Simulation summary

Within DFT-PBEsol, PbZn2Ge2 in I4/mmm, #139 is found to have a conventional cell volume (Z = 2) of 198.7 Å³.

magnesium germanium nitride (MgGeN2) in R-3m, #166 was studied in DFT (r2SCAN), where its conventional cell volume (hexagonal axes) equals 112.9 Å³ and its number of formula units Z equals 3.

Within GFN1-xTB (tight binding), Cu3AgCl4 in I-42m is found to have a conventional cell volume of 355.7 Å³ and a number of formula units Z of 2.

CrB-type PrNi was studied in PET-OMat (a learned potential that was trained on PBE), at its own relaxed structure and not DFT's, where its conventional cell volume (Z = 4) equals 178.2 Å³ and its volume per atom equals 22.28 Å³.

ZrTi2O6 in I-42d, #122 was studied in DFT (r2SCAN), where its conventional cell volume (Z = 8) equals 808.6 Å³ and its volume per atom equals 11.23 Å³.

Sr2CuGa in P21/m was studied in DFT (r2SCAN), where its conventional cell volume equals 236.9 Å³ and its number of atoms in the cell equals 8.

Within DFT-PBE, NiCr2Te4 in C2/m, #12 is found to have a conventional cell volume of 317.9 Å³, a number of formula units Z of 2 and a volume per atom of 22.71 Å³.

Within DFT-PBEsol, MgAgCl3 in P-31m, #162 is found to have a conventional cell volume of 224.2 Å³, a number of atoms in the cell of 10 and a volume per atom of 22.42 Å³.

Within BEEF-vdW, Sc3Ag2Hg in P4/mmm, #123 is found to have a conventional cell volume (Z = 1) of 127.5 Å³.

CuAgCdGeS3Se in P1, #1 was studied in LC-ωPBE, where its conventional cell volume (Z = 1) equals 171.9 Å³.

Within DFT (r2SCAN), Zr3TaC4 in Pm-3m, #221 is found to have a conventional cell volume of 100.0 Å³, a number of formula units Z of 1 and a volume per atom of 12.51 Å³.

Within DFT (r2SCAN), Zr2Ru4SnGe in R-3m, #166 is found to have a conventional cell volume (hexagonal axes) of 382.8 Å³ and a number of formula units Z of 3.

Rb2AmP4O12 in I-4, #82 was studied in DFT (r2SCAN), where its conventional cell volume (38 atoms) equals 597.0 Å³ and its volume per atom equals 15.71 Å³.

Ta in Pm-3n was studied in r2SCAN+SOC, where its conventional cell volume equals 147.7 Å³, its number of atoms in the cell equals 8 and its volume per atom equals 18.47 Å³.

LiBeAs in P4/nmm was studied in DFT-PBE, where its conventional cell volume (Z = 2) equals 87.06 Å³ and its volume per atom equals 14.51 Å³.

Within HSE06+D3, Ga4GeSb2Te in I-4, #82 is found to have a conventional cell volume (16 atoms) of 425.4 Å³ and a volume per atom of 26.59 Å³.

Within MACE-MPA-0 (machine-learned potential), ZrHfS4 in P-4m2, #115 is found to have a conventional cell volume (6 atoms) of 124.8 Å³.

BaAuPb3 in I4mm, #107 was studied in hybrid DFT (HSE06), where its conventional cell volume equals 318.6 Å³, its number of formula units Z equals 2 and its volume per atom equals 31.86 Å³.

Within DFT (r2SCAN), AgPdZr2F11 in C2/m is found to have a conventional cell volume (Z = 2) of 465.0 Å³.

metaboric acid (HBO2) in P212121, #19 was studied in DFT-PBE, where its conventional cell volume equals 117.8 Å³ and its number of formula units Z equals 4.

Within PET-OMat-S (machine-learned potential), MnPt5 in Cmmm is found to have a conventional cell volume (12 atoms) of 183.9 Å³.

Li2Zr3N4 in P3m1, #156 was studied in DFT (r2SCAN), where its conventional cell volume (18 atoms) equals 198.4 Å³.

CaAl2SnO6 in R3, #146 was studied in DFT (r2SCAN), where its conventional cell volume (hexagonal axes) equals 308.5 Å³ and its number of formula units Z equals 3.

Sc5AgS8 in F-43m, #216 was studied in PET-OMAD-S+D3(BJ) (machine-learned potential), where its conventional cell volume equals 1157 Å³ and its number of formula units Z equals 4.

Ga2Sb2SeSTe4 in Imm2, #44 was studied in DFT-PBEsol, where its conventional cell volume equals 521.1 Å³ and its number of formula units Z equals 2.

PtBi3Te in P21/m, #11 was studied in r2SCAN+rVV10, where its conventional cell volume equals 290.5 Å³ and its number of formula units Z equals 2.

Within WC, NiCu in Pm-3m, #221 is found to have a conventional cell volume (Z = 1) of 21.78 Å³ and a volume per atom of 10.89 Å³.

cubic perovskite BaNbO3 in Pm-3m, #221 was studied in DFT (r2SCAN), where its conventional cell volume equals 68.92 Å³ and its number of atoms in the cell equals 5.

neodymium scandate (NdScO3) in Pnma, #62 was studied in vdW-DF2, where its conventional cell volume equals 276.0 Å³ and its number of atoms in the cell equals 20.

Within DFT-PBEsol, SnPb3SSe2Te in Fmm2 is found to have a conventional cell volume (64 atoms) of 1822 Å³.

Ba2UCdO6 in Fm-3m, #225 was studied in MACE-MPA-0+D3(BJ) (machine-learned potential), where its conventional cell volume (40 atoms) equals 658.3 Å³.

Within DFT (LDA), Sr2AsBr in R-3m is found to have a conventional cell volume (hexagonal axes) of 363.7 Å³ and a number of formula units Z of 3.